formula  space group  case  theory  remark  result
VNbAu$_2$S$_4$  P$\bar{6}$m2, #187  -  DFT-r2SCAN  -  resistivity × MFP, worst axis 640 ×10⁻¹⁶ Ω m²
Pd$_3$Ni  Pm$\bar{3}$m, #221  -  DFT-r2SCAN  -  unscreened intraband plasma energy 6.60 eV; lowest plasmon excitation energy 7.70 eV; plasmonic FOM (−Re ε/Im ε) at 633 nm 1.0; solar absorptance of an opaque sample 25 %; luminous transmittance of a 10 nm thick film 24 %; absorptive part ε$_2$ of the interband dielectric function averaged from 800 to 2500 nm 41
Sc3TiMnP5  P-6m2  -  r²SCAN+rVV10  -  D$_{calc}$ 3.80 g cm⁻³; energy above the convex hull of competing phases 34 meV per atom; atomization energy per atom 5.25 eV atom⁻¹; D(E$_F$) 0.27 per eV per atom
amorphous Hf69Nb25Bi6 oxide  -  -  r²SCAN+rVV10  a learned potential made the glass  material density 7.894 g cm⁻³; Young's modulus E 117.615 GPa; cation coordination number (mean) 6.172; mean nearest-neighbour bond distance 2.086 Å; per-atom formation energy -3.366 eV atom⁻¹
Mo$_3$Y$_2$O$_{12}$  Pba2, #32  -  DFT-r2SCAN  -  wavenumber of the most intense infrared band 859 cm-1; intensity of the strongest IR band 2657 km/mol; infrared intensity sum 14354 km/mol; largest ω$_{LO}$ among the polar modes 1005 cm-1
In$_3$Nb$_2$Zr$_4$C$_3$  C2/c, #15  -  DFT-r2SCAN  -  Zr-4d N(E$_F$) per eV per Zr atom 0.61; Nb-4d N(E$_F$) per eV per Nb atom 0.84; In-5s N(E$_F$) per eV per In atom 0.017; In-5p N(E$_F$) per eV per In atom 0.12; C-2p N(E$_F$) per eV per C atom 0.040
double perovskite MnNiSm$_2$O$_6$  -  -  r²SCAN+U  -  magnitude of the Mn quadrupole coupling constant 6.79 MHz; highest pure quadrupole resonance frequency of manganese 1.93 MHz
PdSi$_2$P$_3$  Imm2, #44  -  DFT-r2SCAN  -  reflectance at a wavelength of 450 nm 46 %; reflectance at a wavelength of 550 nm 42 %; reflectance at a wavelength of 633 nm 36 %; reflectance at a wavelength of 650 nm 36 %
In$_{0.625}$Al$_{0.375}$As$_{0.25}$P$_{0.75}$/InAlAs (12.5% In) heterojunction grown on GaAs(001)  -  -  HSE06 + spin-orbit coupling  -  conduction band offset of the second layer with respect to the first layer -0.063 eV; valence band offset of the first layer with respect to the second layer -0.039 eV; theoretical E$_g$(first layer) 1.971 eV; theoretical E$_g$(second layer) 1.869 eV
CaMgGe2O6  C2/c  (110) surface, ending in O over Ca, from the bulk band edges  DFT-r2SCAN  -  valence band maximum below the vacuum level 6.51 eV
Mn$_2$TaHf  P4/mmm, #123  -  DFT-r2SCAN  -  D(E$_F$) with spin-orbit interaction 0.53 per eV per atom; atomisation energy per atom including spin-orbit effects 5.06 eV atom⁻¹
ScIn3S6  R3  -  r²SCAN+rVV10  -  bulk modulus B$_0$ 87 GPa